Computed values

crystal & symmetry & system & functional & result \\
\hline
Ga4Co3Mn & P4/mmm, #123 & - & GGA-PBEsol & average DOS within approximately ±0.4 eV of the Fermi level 0.535 states/eV per atom; spin polarization P close to the Fermi level -4.72 %; largest single-site spin moment (m_max) 2.368 μB \\
NbTiPb2O6 & P4/mmm, #123 & Bi dopant on a Pb site (BiPb), 1/8 substitution & HSE12 & average DOS within approximately ±0.4 eV of the Fermi level 0.280 states/eV per atom \\
Co3MnHf2 & R-3m, #166 & - & r2SCAN meta-GGA & average DOS within approximately ±0.4 eV of the Fermi level 0.766 states/eV per atom; spin polarization P close to the Fermi level -32.28 %; largest single-site spin moment (m_max) 2.852 μB \\
Au5Re & Amm2, #38 & - & r2SCAN meta-GGA & average DOS within approximately ±0.4 eV of the Fermi level 0.499 states/eV per atom; spin polarization P close to the Fermi level 18.15 %; largest single-site spin moment (m_max) 1.987 μB \\
CuGe2P3 & Cm, #8 & - & r²SCAN+D3(BJ) & average DOS within approximately ±0.4 eV of the Fermi level 0.075 states/eV per atom \\